Simulation summary

crystal  symmetry  case  functional  result
RuNi$_{5}$Cr$_{2}$  #71  -  DFT (r2SCAN)  chromium 3d density of states at the Fermi energy per eV per chromium atom 0.88; nickel 3d density of states at the Fermi energy per eV per nickel atom 0.84; ruthenium 4d density of states at the Fermi energy per eV per ruthenium atom 0.96
Ni$_{3}$CoGe$_{2}$Si$_{2}$  #38  Pt$_{\mathrm{Co}}$, 1-in-4 replacement  MACE-MPA-0 (machine-learned potential)  substitution energy -0.12 eV